According to the Boltzmann equation for a metal (on r²SCAN's electron-phonon coupling, with PBEsol's spin-orbit correction), Hf3Sn (space group I4/mmm, no. 139) has an electron λ_mfp (300 K, r2SCAN, any SOC correction applied) of 5.3 nm, a r2SCAN electron-phonon resistivity at 300 K, SOC-corrected where applicable of 33.62 micro-ohm cm, a 300 K resistivity of 8-nm-wide square nanowires from r2SCAN, corrected for spin-orbit interaction where applicable of 50.3 micro-ohm cm, a r2SCAN Drude scattering time τ of electrons at 300 K, including any SOC correction of 10.2 fs, a ratio of the resistivity along the least conductive direction to that along the most conductive of 1.31 and a phonon-limited resistivity along the most conductive direction at 300 K of 30.96 micro-ohm cm.

According to phonons alone in r²SCAN, at 300 K, S2Sc3Se2 (space group C2/m, no. 12) has an electron λ_mfp (300 K, r2SCAN, any SOC correction applied) of 8.8 nm and a r2SCAN electron-phonon resistivity at 300 K, SOC-corrected where applicable of 32.79 micro-ohm cm.

According to phonons alone in r²SCAN, at 300 K, Ru4AlGe3 (space group P4/mmm) has an electron λ_mfp (300 K, r2SCAN, any SOC correction applied) of 18.0 nm and an electron-phonon resistivity ρ_e-ph at T = 300 K of 7.80 micro-ohm cm.

At the phonons alone in r²SCAN, at 300 K level, TiNb3C4 (space group Cmmm) shows an electron λ_mfp (300 K, r2SCAN, any SOC correction applied) of 4.0 nm and a r2SCAN electron-phonon resistivity at 300 K, SOC-corrected where applicable of 22.50 micro-ohm cm.

According to phonons alone in r²SCAN, at 300 K, Al7GeSr2 (space group P4mm, no. 99) has an electron λ_mfp (300 K, r2SCAN, any SOC correction applied) of 7.3 nm and an electron-phonon resistivity ρ_e-ph at T = 300 K of 26.56 micro-ohm cm.